DFT results

- CuNi3MgLa [R3m, No. 160]: DFT-PBEsol ρ(300 K) for 8 nm × 8 nm wire 45.4 μΩ·cm
- L12 Rh3Ta [Pm-3m, No. 221]: DFT-PBEsol ρ(300 K) for 8 nm × 8 nm wire 19.9 μΩ·cm
- thiospinel Co2CuS4: DFT-PBEsol ρ(300 K) for 8 nm × 8 nm wire 164.3 μΩ·cm
- Rh2Tc [R-3m, No. 166]: DFT-PBEsol ρ(300 K) for 8 nm × 8 nm wire 13.0 μΩ·cm